Simulation summary

We ran DFT-r2SCAN on D1a MoNi$_{4}$ and found that its cell volume is 113.2 Å³ and its number of atoms in the cell is 10. We ran DFT-PBE on Cs$_{2}$Ba$_{2}$Au$_{7}$Sn$_{2}$ (R$\bar{3}$m, no. 166) and found that its cell volume (hexagonal axes, Z = 3) is 1230 Å³ and its volume per atom is 31.53 Å³. When Mg6Ni16Si7 (Fm-3m) is calculated with DFT-r2SCAN, the cell volume is 1407 Å³, the number of atoms in the cell is 116 and the volume per atom is 12.13 Å³. We ran DFT-r2SCAN on Rb2KNbOF5 (I4mm) and found that its cell volume (20 atoms) is 374.2 Å³ and its volume per atom is 18.71 Å³. When Hf$_{3}$TiC$_{4}$ (P4/mmm, no. 123) is calculated with PET-MAD-S 1.6 (machine-learned potential), the cell volume is 95.92 Å³ and the number of formula units Z is 1. We ran rev-vdW-DF2 on Sr$_{2}$Bi$_{2}$ICl (P4/nmm, no. 129) and found that its cell volume is 393.6 Å³ and its number of formula units Z is 2. We ran rMS-RPBEl on Al$_{2}$BP$_{2}$As (P3m1, no. 156) and found that its cell volume (6 atoms) is 112.0 Å³. When ScAlN$_{2}$ (P4/mmm, no. 123) is calculated with vdW-DF2, the cell volume is 43.16 Å³ and the number of formula units Z is 1. We ran r2SCAN+rVV10 on Ti(SeO$_{3}$)$_{2}$ (Pa$\bar{3}$, no. 205) and found that its cell volume is 517.7 Å³ and its number of formula units Z is 4. We ran DFT (LDA) on SnSi$_{4}$C$_{3}$Ge$_{2}$ (Imm2, no. 44) and found that its cell volume (20 atoms) is 314.2 Å³ and its volume per atom is 15.71 Å³. When MgSc$_{2}$GeO$_{6}$ (P$\bar{6}$m2, no. 187) is calculated with rigid-ion Morse (force field), the cell volume (10 atoms) is 116.4 Å³. When C$_{14}$H$_{13}$NO$_{4}$S (P$\bar{1}$, no. 2) is calculated with r2SCAN+rVV10, the cell volume (66 atoms) is 628.3 Å³.